Calculated properties

| formula | symmetry | case | theory | remark | result |
|---|---|---|---|---|---|
| tavorite lithium iron phosphate hydroxide | - | - | r2SCAN+U | - | rms displacement along one axis at 298 K (Li) 0.121 Å; rms displacement along one axis at 298 K (Fe) 0.068 Å; rms displacement along one axis at 298 K (H) 0.144 Å; rms displacement along one axis at 298 K (P) 0.064 Å; rms displacement along one axis at 298 K (O) 0.085 Å |
| CaMg4In2 | P42/mnm | - | r2SCAN | - | permittivity at 633 nm (ε1) -12; permittivity at 633 nm (ε2) 22 |
| monoclinic ScMg2Pd2 | C2/m, no. 12 | - | r2SCAN | - | plasma frequency 4.64 eV; rms Fermi velocity 6.38 ×10⁵ m/s; resistivity times mean free path 15.6 ×10⁻¹⁶ Ω m²; lowest plasma frequency 3.70 eV; highest plasma frequency 5.20 eV; resistivity times mean free path along best axis 13.1 ×10⁻¹⁶ Ω m² |
| Nb3CP | Cmcm | - | r2SCAN | - | unscreened plasma energy of free electrons 4.49 eV; least unscreened plasma energy over polarisations 3.46 eV; lowest plasmon 21.09 eV; sunlight absorbed by an opaque piece 39 %; daylight through a 10 nm film 22 %; width of hyperbolic range 0.00 eV |
| rhombohedral Lu2CI2 | R-3m, no. 166 | - | r2SCAN+rVV10 shifted to the HSE06 gap | - | refractive index at long wavelengths 2.79; electronic permittivity 7.78; refractive index at 589 nm 3.01; birefringence at long wavelengths 0.267; birefringence at 589 nm 0.153; onset of direct absorption at 1 per μm 1.75 eV |
| rhombohedral Mg3CoCl8 | R-3m, no. 166 | temperature: 600 K | r2SCAN+U+rVV10 | - | lattice thermal conductivity (a) 3.3 W/(m K); lattice thermal conductivity (b) 3.3 W/(m K); lattice thermal conductivity (c) 0.67 W/(m K) |
| YThN2 | R-3m | - | r2SCAN | - | magnetic moment 0.00 μB/atom |
| orthorhombic Pt3Sn2Bi | Cmcm, no. 63 | - | r2SCAN | - | shear modulus 40.7 GPa; Young's modulus 111 GPa; Poisson ratio 0.36; density 13.5 g/cm³; hydrostatic bulk modulus 132 GPa; universal anisotropy index 0.87 |
| monoclinic Tl3Sr2NpS6 | C2/m, no. 12 | - | r2SCAN+rVV10 shifted to the HSE06 gap | - | calculated onset above band gap 0.22 eV; onset of direct absorption at 10 per μm 2.11 eV; direct absorption at 589 nm 9.4 per μm; efficiency of an ideal solar cell 0.5 μm thick by direct absorption 23.7 % |
| tetragonal CaY3S4 | I4/mmm, no. 139 | - | r2SCAN | - | volume 21.4 Å³/atom |
| tetragonal HfAu5Al | P4/mmm, no. 123 | - | SevenNet-0 (machine-learned potential) | doubtful: it relaxed to a cell whose proportions differ from the given one's by over 8%; without LO-TO splitting | highest zone-center phonon 209 cm-1 |
| orthorhombic YMg14Sb | Amm2, no. 38 | - | r2SCAN | - | states at the Fermi level per eV per atom of its element (Y 4d) 1.20; states at the Fermi level per eV per atom of its element (Sb 5s) 0.016; states at the Fermi level per eV per atom of its element (Sb 5p) 0.20 |